{"compound": "Ag3Cu4F12", "space_group": "I4/mmm", "method": "r2SCAN", "total magnetic moment [μB per formula unit]": 0.00}